Calculated properties

## wurtzite AlN, substitutional nickel impurity at the aluminum site
HSE06 results
zero-phonon line for electron capture in charge state 0: 3.42 eV
reorganisation energy λ for electron capture by a centre of charge 0: 0.69 eV
mean phonon energy Eph for capture of an electron by the 0 charge state: 90 meV
lower bound on the Huang–Rhys factor S for electron capture in charge state 0: 7.7
classical electron capture barrier for charge state 0: 2.67 eV
PL peak position for radiative electron capture by the 0 charge state: 2.72 eV

## anatase TiO2 (space group I41/amd), interstitial Co
HSE06 results
remark: further charges may be stable
zero-phonon line for hole capture in charge state +2: 2.01 eV
reorganization energy for hole capture by the q = +2 defect: 1.39 eV
average vibrational quantum for hole capture by a center of charge +2: 62 meV
lower limit of the Huang-Rhys parameter for hole capture at q = +2: 22.4
classical hole capture barrier (q = +2): 0.07 eV

## Li5AlO4 (space group Pbca), Fe on Li's site, site 8c at 0.17 0.62 0.61
r2SCAN with HSE06 band edges results
zero-phonon line for hole capture in charge state 0: 4.53 eV
reorganization energy for hole capture by the q = 0 defect: 1.43 eV
average vibrational quantum for hole capture by a center of charge 0: 65 meV
lower limit of the Huang-Rhys parameter for hole capture at q = 0: 22.0
classical hole capture barrier (q = 0): 1.69 eV
luminescence peak if a centre of charge 0 captures a hole radiatively: 3.10 eV

## δ′-SrSiO3 (space group P21/c), substitutional aluminum impurity at the silicon site, atomic position 4e: 0.16, 0.09, 0.41
r2SCAN with HSE06 band edges results
zero-phonon line for electron capture in charge state 0: 5.25 eV
reorganisation energy λ for electron capture by a centre of charge 0: 1.05 eV
mean phonon energy Eph for capture of an electron by the 0 charge state: 57 meV
lower bound on the Huang–Rhys factor S for electron capture in charge state 0: 18.4
classical electron capture barrier for charge state 0: 4.19 eV
PL peak position for radiative electron capture by the 0 charge state: 4.20 eV

## VOF3 (space group P21/c), hydrogen in an interstitial position
r2SCAN+rVV10 with HSE06 band edges results
zero-phonon line for hole capture in charge state 0: 3.61 eV
reorganization energy for hole capture by the q = 0 defect: 0.57 eV
average vibrational quantum for hole capture by a center of charge 0: 75 meV
lower limit of the Huang-Rhys parameter for hole capture at q = 0: 7.6
classical hole capture barrier (q = 0): 4.08 eV
luminescence peak if a centre of charge 0 captures a hole radiatively: 3.05 eV

## MgAl2S4 (space group Pnma), aluminum interstitial
r2SCAN with HSE06 band edges results
remark: further charges may be stable
zero-phonon line for hole capture in charge state +1: 2.24 eV
reorganization energy for hole capture by the q = +1 defect: 0.62 eV
average vibrational quantum for hole capture by a center of charge +1: 47 meV
lower limit of the Huang-Rhys parameter for hole capture at q = +1: 13.2
classical hole capture barrier (q = +1): 1.07 eV
luminescence peak if a centre of charge +1 captures a hole radiatively: 1.63 eV

## ZrSnF6 (space group P2/c), substitutional sulfur impurity at the fluorine site, 4g site at (0.24, 0.31, 0.42)
r2SCAN+rVV10 with HSE06 band edges results
remark: further charges may be stable
zero-phonon line for electron capture in charge state 0: 3.09 eV
reorganisation energy λ for electron capture by a centre of charge 0: 1.29 eV
mean phonon energy Eph for capture of an electron by the 0 charge state: 49 meV
lower bound on the Huang–Rhys factor S for electron capture in charge state 0: 26.4
classical electron capture barrier for charge state 0: 0.63 eV
PL peak position for radiative electron capture by the 0 charge state: 1.80 eV

## ZnInGaO4 (space group R3m), substitutional manganese impurity at the zinc site
DD-RSH-CAM results
zero-phonon line for hole capture in charge state 0: 2.54 eV
reorganization energy for hole capture by the q = 0 defect: 1.53 eV
average vibrational quantum for hole capture by a center of charge 0: 54 meV
lower limit of the Huang-Rhys parameter for hole capture at q = 0: 28.5
classical hole capture barrier (q = 0): 0.17 eV
luminescence peak if a centre of charge 0 captures a hole radiatively: 1.01 eV

## Tb3CuSnS7 (space group P63), terbium-site vacancy
r2SCAN with HSE06 band edges results
zero-phonon line for electron capture in charge state -2: 1.33 eV
reorganisation energy λ for electron capture by a centre of charge -2: 0.40 eV
mean phonon energy Eph for capture of an electron by the -2 charge state: 24 meV
lower bound on the Huang–Rhys factor S for electron capture in charge state -2: 16.8
classical electron capture barrier for charge state -2: 0.54 eV
PL peak position for radiative electron capture by the -2 charge state: 0.93 eV

## 2H-MoSe2 (space group P63/mmc), molybdenum-site vacancy
HSE06 results
zero-phonon line for electron capture in charge state 0: 0.98 eV
reorganisation energy λ for electron capture by a centre of charge 0: 0.12 eV
mean phonon energy Eph for capture of an electron by the 0 charge state: 18 meV
lower bound on the Huang–Rhys factor S for electron capture in charge state 0: 6.5
classical electron capture barrier for charge state 0: 1.56 eV
PL peak position for radiative electron capture by the 0 charge state: 0.86 eV

## CuNbO3 (space group P21/c), interstitial O
r2SCAN with HSE06 band edges results
remark: further charges may be stable
zero-phonon line for electron capture in charge state 0: 1.07 eV
reorganisation energy λ for electron capture by a centre of charge 0: 0.26 eV
mean phonon energy Eph for capture of an electron by the 0 charge state: 46 meV
PL peak position for radiative electron capture by the 0 charge state: 0.81 eV

## CaGe4O9 (space group C2), substitutional aluminum impurity at the germanium site, 4c position, (x, y, z) = (0.22, 0.29, 0.32)
r2SCAN with HSE06 band edges results
remark: further charges may be stable
zero-phonon line for electron capture in charge state 0: 3.93 eV
reorganisation energy λ for electron capture by a centre of charge 0: 1.28 eV
mean phonon energy Eph for capture of an electron by the 0 charge state: 61 meV
lower bound on the Huang–Rhys factor S for electron capture in charge state 0: 21.0
classical electron capture barrier for charge state 0: 1.38 eV
PL peak position for radiative electron capture by the 0 charge state: 2.65 eV

## BaMg3TiN4 (space group Cm), substitutional aluminum impurity at the titanium site
r2SCAN with HSE06 band edges results
remark: further charges may be stable
zero-phonon line for electron capture in charge state 0: 2.87 eV
reorganisation energy λ for electron capture by a centre of charge 0: 0.44 eV
mean phonon energy Eph for capture of an electron by the 0 charge state: 56 meV
lower bound on the Huang–Rhys factor S for electron capture in charge state 0: 7.9
classical electron capture barrier for charge state 0: 3.31 eV
PL peak position for radiative electron capture by the 0 charge state: 2.42 eV

## β-GeS2 (space group P21/c), germanium-site vacancy, atomic position 4e: 0.34, 0.5, 0.7
r2SCAN+rVV10 with HSE06 band edges results
remark: further charges may be stable
zero-phonon line for hole capture in charge state -2: 2.23 eV
reorganization energy for hole capture by the q = -2 defect: 0.33 eV
average vibrational quantum for hole capture by a center of charge -2: 32 meV
lower limit of the Huang-Rhys parameter for hole capture at q = -2: 10.0
classical hole capture barrier (q = -2): 2.79 eV
luminescence peak if a centre of charge -2 captures a hole radiatively: 1.91 eV

## ordered CdTe0.5Se0.5 (space group I-42d), cadmium-site vacancy
r2SCAN+rVV10 with HSE06 band edges results
zero-phonon line for electron capture in charge state -1: 0.82 eV
reorganisation energy λ for electron capture by a centre of charge -1: 0.41 eV
mean phonon energy Eph for capture of an electron by the -1 charge state: 11 meV
lower bound on the Huang–Rhys factor S for electron capture in charge state -1: 38.2
classical electron capture barrier for charge state -1: 0.10 eV
PL peak position for radiative electron capture by the -1 charge state: 0.41 eV

## CaGa2S4 (space group Fddd), calcium antisite on the gallium site, Wyckoff site 32h, x = 0.09, y = 0.3, z = 0.25
r2SCAN with HSE06 band edges results
remark: further charges may be stable
zero-phonon line for electron capture in charge state 0: 2.95 eV
reorganisation energy λ for electron capture by a centre of charge 0: 0.71 eV
mean phonon energy Eph for capture of an electron by the 0 charge state: 36 meV
lower bound on the Huang–Rhys factor S for electron capture in charge state 0: 19.6
classical electron capture barrier for charge state 0: 1.75 eV
PL peak position for radiative electron capture by the 0 charge state: 2.24 eV